When Mg5S3Se2 [Cm, no. 8] ((001) biaxial strain, ε = +2.4%) is calculated with r²SCAN, the lowest optical phonon at the zone centre (negative if imaginary) is 75.85 cm⁻¹, the mean electronic relative permittivity is 3.978 and the long-wavelength refractive index (mean over directions) is 1.994.
We ran r²SCAN on NaAlSbH [P6_3mc, no. 186] and found that its lowest optical phonon at the zone centre (negative if imaginary) is 42.80 cm⁻¹.
When Mn3Co3Ni [I4mm, no. 107] is calculated with MACE-MPA-0 (machine-learned potential) (remark: not the ground state), the lowest optical phonon at the zone centre (negative if imaginary) is 81.20 cm⁻¹.
When AuAgCl6 [R-3, no. 148] ((0001) biaxial strain, ε = -1.5%) is calculated with LDA, the lowest optical phonon at the zone centre (negative if imaginary) is 52.13 cm⁻¹.
We ran LDA on YHBr2 [P6_3/mmc, no. 194] and found that its lowest optical phonon at the zone centre (negative if imaginary) is 12.53 cm⁻¹.
We ran GGA-PBEsol on perovskite LiNiH3 and found that its lowest optical phonon at the zone centre (negative if imaginary) is 232.5 cm⁻¹.
When AsVO4 [I41/amd] is calculated with GGA-PBEsol, the lowest optical phonon at the zone centre (negative if imaginary) is -227.1 cm⁻¹, the mean electronic relative permittivity is 8.258 and the long-wavelength refractive index (mean over directions) is 2.874.
When MgCdZn2O4 [R3m] is calculated with GGA-PBEsol, the lowest optical phonon at the zone centre (negative if imaginary) is 44.03 cm⁻¹.
When Ni6Zn2N [Fm-3m, no. 225] is calculated with GGA-PBEsol, the lowest optical phonon at the zone centre (negative if imaginary) is 123.0 cm⁻¹, the electron-phonon coupling constant λ is 0.277 and the electrons' mean free path at 300 K is 6.247 nm.
When MgMnCo2 [P4/mmm, no. 123] (biaxially strained by -2.25% in the (001) plane, cell otherwise fixed) is calculated with PET-OMat-S (machine-learned potential), the lowest optical phonon at the zone centre (negative if imaginary) is 201.7 cm⁻¹.
We ran GGA-PBEsol on In3Ga2As4Sb [R3m, no. 160] ((0001) biaxial strain, ε = -1%) and found that its lowest optical phonon at the zone centre (negative if imaginary) is 26.65 cm⁻¹.
When MgZn5CdO7 [Cm, no. 8] is calculated with GGA-PBEsol, the lowest optical phonon at the zone centre (negative if imaginary) is 48.20 cm⁻¹.
When Al2Ag2Se3S [Cm, no. 8] (at a pressure of 2 GPa) is calculated with r²SCAN, the lowest optical phonon at the zone centre (negative if imaginary) is 24.11 cm⁻¹, the mean electronic relative permittivity is 7.930 and the long-wavelength refractive index (mean over directions) is 2.816.
When Ca2HgNAs [P4/mmm, no. 123] is calculated with GGA-PBEsol, the lowest optical phonon at the zone centre (negative if imaginary) is 17.80 cm⁻¹.
We ran GGA-PBEsol on WTa2Ru5 [Fmm2, no. 42] and found that its lowest optical phonon at the zone centre (negative if imaginary) is 37.10 cm⁻¹, its electron-phonon coupling constant λ is 0.950 and its electrons' mean free path at 300 K is 2.726 nm.
When TiS2 [P42/mnm] (at 4 GPa) is calculated with LDA, the lowest optical phonon at the zone centre (negative if imaginary) is 22.86 cm⁻¹.
When Ag2ZrCl6 [R-3] is calculated with r²SCAN, the lowest optical phonon at the zone centre (negative if imaginary) is 32.11 cm⁻¹, the mean electronic relative permittivity is 3.809, the long-wavelength refractive index (mean over directions) is 1.952 and the birefringence (extraordinary less ordinary index) is 0.039.
When Hf3Ru2Ni [P4/mmm, no. 123] is calculated with GGA-PBEsol, the lowest optical phonon at the zone centre (negative if imaginary) is 72.65 cm⁻¹.
We ran GGA-PBEsol on Ti4Ga3 [P6/mmm] and found that its lowest optical phonon at the zone centre (negative if imaginary) is 126.5 cm⁻¹, its resistivity from phonons at 300 K (in the basal plane) is 24.83 μΩ cm, its resistivity from phonons at 300 K (along c) is 10.11 μΩ cm, its electron-phonon coupling constant λ is 0.210 and its electrons' mean free path at 300 K is 10.67 nm.
We ran r²SCAN on CdSnSe2 [P4/mmm, no. 123] (same cell size and shape as CdHgSe2) and found that its lowest optical phonon at the zone centre (negative if imaginary) is 46.41 cm⁻¹.
We ran r²SCAN on SrPbSSe [R3m] and found that its lowest optical phonon at the zone centre (negative if imaginary) is 50.80 cm⁻¹, its mean lattice thermal conductivity at 300 K is 1.363 W/(m K), its lattice thermal conductivity across the c axis at 300 K is 1.383 W/(m K), its lattice thermal conductivity along the c axis at 300 K is 1.325 W/(m K) and its mean lattice thermal conductivity at 300 K with a single isotope of each element is 1.368 W/(m K).
When VRu2 [Immm] (-0.8% biaxial strain in the (100) plane) is calculated with r²SCAN, the lowest optical phonon at the zone centre (negative if imaginary) is 84.56 cm⁻¹.
When In4NP2Sb [P3m1, no. 156] is calculated with GGA-PBEsol, the lowest optical phonon at the zone centre (negative if imaginary) is 28.57 cm⁻¹.
When MgPdO3 [R-3, no. 148] is calculated with GGA-PBEsol, the lowest optical phonon at the zone centre (negative if imaginary) is 230.6 cm⁻¹, the mean electronic relative permittivity is 7.215, the mean lattice thermal conductivity at 300 K is 19.73 W/(m K), the lattice thermal conductivity across the c axis at 300 K is 22.18 W/(m K), the lattice thermal conductivity along the c axis at 300 K is 14.85 W/(m K) and the mean lattice thermal conductivity at 300 K with a single isotope of each element is 20.24 W/(m K).
We ran MACE-MPA-0 (machine-learned potential) on LuCo [Cmcm, no. 63] and found that its lowest optical phonon at the zone centre (negative if imaginary) is 90.98 cm⁻¹.
When Rh2O3(II)-type indium sesquioxide (uniaxial [010] strain of +1.5%, laterally clamped) is calculated with r²SCAN, the lowest optical phonon at the zone centre (negative if imaginary) is 96.58 cm⁻¹, the mean electronic relative permittivity is 4.755 and the long-wavelength refractive index (mean over directions) is 2.181. In the lab, unstrained In2O3 (Ia-3) shows an electronic permittivity of 3.95 and a refractive index of 2.1.
When RhNiCuGa [F-43m, no. 216] is calculated with PET-OMat-S (machine-learned potential), the lowest optical phonon at the zone centre (negative if imaginary) is 173.8 cm⁻¹.
When MgCu2O4 [I4_1/a, no. 88] is calculated with r²SCAN, the lowest optical phonon at the zone centre (negative if imaginary) is 127.7 cm⁻¹, the mean lattice thermal conductivity at 300 K is 6.098 W/(m K), the lattice thermal conductivity across the c axis at 300 K is 6.251 W/(m K), the lattice thermal conductivity along the c axis at 300 K is 5.790 W/(m K) and the mean lattice thermal conductivity at 300 K with a single isotope of each element is 6.152 W/(m K).
We ran GGA-PBEsol on Ba4CoCuO6 [C2/m, no. 12] and found that its lowest optical phonon at the zone centre (negative if imaginary) is 58.85 cm⁻¹.
When ScV3O6 [R3, no. 146] is calculated with MACE-MPA-0 (machine-learned potential), the lowest optical phonon at the zone centre (negative if imaginary) is 173.4 cm⁻¹.
When Nb4Ni [Fmmm, no. 69] is calculated with HSE06, the lowest optical phonon at the zone centre (negative if imaginary) is 71.58 cm⁻¹.
When Rb2AuBr [Cmcm, no. 63] (same cell size and shape as Rb2AuCl) is calculated with HSE06, the lowest optical phonon at the zone centre (negative if imaginary) is 19.93 cm⁻¹.